Computed values

With r2SCAN meta-GGA, we obtain for CdEuLaLi (space group F-43m) a volume of the conventional unit cell (16 atoms) of 486.6 Å³.

Calculations on V2Ba3O6 (space group I4/mmm) with MACE-MPA-0 (machine-learned potential) yield a volume of the conventional unit cell (Z = 2) of 361.2 Å³.

Calculations on Fe3Ba4O10 (space group I4/mmm) with r2SCAN+U yield a cell volume V of 459.3 Å³ and a number of atoms in the cell of 34.

With MACE-MPA-0 (machine-learned potential), we obtain for ordered AlP0.5As0.5 (space group R3m) a unit cell volume (hexagonal axes) of 263.2 Å³, a number of atoms in the cell of 12 and a volume per atom of 21.93 Å³.

Calculations on AlSc2CaO (space group P4/mmm) with HSE12s yield a conventional cell volume of 91.39 Å³, a number of atoms in the cell of 5 and a volume per atom of 18.28 Å³.

With r2SCAN+rVV10, we obtain for CrVO5P (space group Imma) a conventional cell volume (32 atoms) of 350.4 Å³.

Calculations on caesium orthovanadate (Cs3VO4) (space group Imm2) with GGA-PBEsol yield a unit cell volume of 372.3 Å³ and a number of formula units Z of 2.

With MACE-MPA-0+D3(BJ) (machine-learned potential), we obtain for elemental antimony (Sb) (space group Imma) a cell volume (4 atoms) of 119.4 Å³ and a volume per atom of 29.84 Å³.

Calculations on In5CoMg (space group P4/mmm) with r2SCAN meta-GGA yield a volume of the conventional unit cell (Z = 1) of 153.0 Å³.

Calculations on LiNi2 (space group P-3m1) with PET-OMat-S (machine-learned potential) yield a unit cell volume of 33.32 Å³ and a number of formula units Z of 1.

Calculations on SrIr2In2 (space group P4/nmm) with GGA-PBEsol yield a volume of the unit cell (Z = 2) of 220.9 Å³.

With rev-vdW-DF2, we obtain for B3Sb2As (space group Imm2) a volume of the conventional unit cell (Z = 2) of 204.3 Å³.

With GGA-PBE, we obtain for PbTi2HfS6 (space group P4/mmm) a volume of the unit cell (Z = 1) of 201.9 Å³.

Calculations on BeSiAs2 (space group Pna21) with r2SCANh yield a unit cell volume (Z = 4) of 301.6 Å³ and a volume per atom of 18.85 Å³.

Calculations on Pb3Sn2Si3 (space group R3m) with GGA-PBEsol yield a volume of the unit cell (hexagonal axes, Z = 3) of 780.2 Å³.

With GGA-PBEsol, we obtain for TiTaCN (space group Pmm2) a unit cell volume (Z = 1) of 42.18 Å³.

With r2SCAN meta-GGA, we obtain for SnPd2Ba2 (space group Fdd2) a unit cell volume of 1141 Å³ and a number of formula units Z of 8.

With r2SCAN meta-GGA, we obtain for Ta3Cr3C (space group Fd-3m) a conventional cell volume of 1502 Å³ and a number of atoms in the cell of 112.

Calculations on InAl3Sb4 (space group P-43m) with PET-OMat-S (machine-learned potential) yield a volume of the conventional unit cell of 253.5 Å³ and a number of formula units Z of 1.

Calculations on NaCl-type lanthanum mononitride with SCAN yield a unit cell volume of 147.9 Å³ and a number of formula units Z of 4.

Calculations on TaVO5 (space group P21/m) with vdW-DF-cx yield a volume of the conventional unit cell of 180.8 Å³ and a number of formula units Z of 2.

With r2SCAN meta-GGA, we obtain for BiCsO3 (space group R-3) a unit cell volume (hexagonal axes) of 607.5 Å³ and a number of atoms in the cell of 30.

Calculations on Fe6MgAs4 (space group P-6m2) with r2SCAN meta-GGA yield a cell volume V of 157.0 Å³, a number of atoms in the cell of 11 and a volume per atom of 14.27 Å³.

Calculations on SnAl2ZnAs4 (space group I-42m) with HSE06 hybrid DFT yield a cell volume (Z = 2) of 386.5 Å³.